DFT results

Cu2B2S3Se [No. 5] (+1% biaxial strain in the (001) plane) was studied in DFT (r2SCAN) (remark: without LO-TO splitting), where its maximum zone-center phonon frequency (no LO-TO splitting) equals 630 1/cm.

CsMnAcBr6 [No. 163] was studied in r2SCAN+U+rVV10, where its magnitude of m_s(Mn) with SOC equals 4.58 μB and its net μ_spin (SOC) equals 5.00 μB per formula unit.

MgV2Se4 [C2/m] was studied in HSE06+D3, where its V/N equals 19.4 Å^3/atom.

FeCu3 [P4/mmm] was studied in TM, where its net spin moment equals 0.00 μB/atom.